DFT results

r2SCAN, quasi-harmonic to first order gives TbB3O6 (terbium metaborate) [Ibam] a direction-averaged linear expansion coefficient αL(300 K) computed with the r2SCAN functional of 3.7 ppm/K, an average linear thermal expansion coefficient from 300 to 1000 K calculated with r2SCAN of 5.1 ppm/K, a mode-averaged Grüneisen parameter at room temperature calculated with the r²SCAN functional of 0.70, a constant-volume thermal pressure coefficient at room temperature from the r2SCAN functional of 1.66 MPa/K, an axial thermal expansivity along a at room temperature from r²SCAN of 12.4 ppm/K and a r2SCAN b-axis CTE at room temperature of -3.5 ppm/K.